r2SCAN+SOC predicts that holes in titanite-type CaAlTaO5 has a maximum S²σ/τ at 300 K of 12 ×10¹⁰ W/(m K² s), a maximum S²σ/τ at 600 K of 22 ×10¹⁰ W/(m K² s) and a maximum S²σ/τ at 900 K of 27 ×10¹⁰ W/(m K² s). r2SCAN+SOC gives electrons in Au5 Cs7 O2 (#71) (remark: The undoped crystal's own electrons and holes change the coefficient by 10 μV/K or more up to 10¹⁸ per cm³ at 900 K, and the second set's often at heavier doping and lower temperature too. Those values hang on the gap, and on giving electrons and holes the same relaxation time. r2SCAN usually makes a gap too narrow. HSE06 gives these bands a gap of 1.71 eV) a maximum S²σ/τ at 300 K of 7.7 ×10¹⁰ W/(m K² s), a maximum S²σ/τ at 600 K of 18 ×10¹⁰ W/(m K² s) and a maximum S²σ/τ at 900 K of 26 ×10¹⁰ W/(m K² s).